Within DFT-r2SCAN, Y5InAl2 (I4/mcm, #140) is found to have a volume of the conventional unit cell of 892.5 Å³ and a number of atoms in the cell of 32.

Within DFT-PBEsol, PtNi2 (C2/m, #12) is found to have a volume of the conventional unit cell of 144.9 Å³, a number of formula units Z of 4 and a volume per atom of 12.08 Å³.

W2Mo2Ir3Pt (Cmm2, #35) was studied in PET-OMat-S (machine-learned potential), where its volume of the conventional unit cell equals 242.2 Å³ and its number of atoms in the cell equals 16.

Within r2SCAN+rVV10, BiRhTe (P3m1) is found to have a volume of the conventional unit cell (3 atoms) of 73.29 Å³.

BaSrSn2S6 (Imm2, #44) was studied in DFT-PBEsol, where its volume of the conventional unit cell equals 488.8 Å³ and its number of formula units Z equals 2.

Within DFT (LDA), CdZn (P-6m2, #187) is found to have a volume of the conventional unit cell (2 atoms) of 34.90 Å³.

low-temperature covellite (cupric sulfide) was studied in DFT-PBE, where its volume of the conventional unit cell (Z = 12) equals 412.3 Å³.

Within r2SCAN+rVV10, Rb2Y2PaS6 (C2/m, #12) is found to have a volume of the conventional unit cell (Z = 2) of 652.1 Å³ and a volume per atom of 29.64 Å³.

In4PBiSb2 (Amm2, #38) was studied in r2SCAN+SOC, where its volume of the conventional unit cell (Z = 2) equals 535.8 Å³.

Within DFT-PBEsol, Ag2AuSn (F-43m, #216) is found to have a volume of the conventional unit cell of 295.2 Å³ and a number of formula units Z of 4.

LiAl3 (I4/mmm, #139) was studied in DFT-PBE, where its volume of the conventional unit cell (Z = 2) equals 130.9 Å³.

Within BLYP, K3SbS4 (potassium tetrathioantimonate) (Cmc21, #36) is found to have a volume of the conventional unit cell of 1053 Å³, a number of formula units Z of 4 and a volume per atom of 32.92 Å³.